DFT results

We ran r²SCAN+rVV10 on monoclinic AlCdAgTe3 (#9) and found that its theoretical energy band gap is 1.26 eV. We ran HSE06 on AsTeCl (P63mc) and found that its theoretical energy band gap is 1.77 eV.